First-principles data

Compound, Symmetry, System, Theory, E_cleav [meV Å⁻²], Direction-averaged surface stress (tensile positive) [N/m]
GeO, Pca21, "(010)-oriented surface, Ge termination above O", r²SCAN+rVV10, 23.1, -0.1
TaTe5, Cmcm, "(010)-oriented surface, 2 Te termination above Te", r²SCAN+rVV10, 19.0, -0.1